DFT results

Q: What does r2SCAN give for Ir₂GdLaP₂O₂ (P4mm, #99)?
A: The energy above hull is 3 meV/atom, the cohesive energy is 6.48 eV/atom, the states at Fermi level is 0.24 per eV per atom, the unenhanced Sommerfeld coefficient is 4.56 mJ/(mol K²), the density is 9.66 g/cm³ and the formation energy with spin-orbit coupling is -2.139 eV/atom.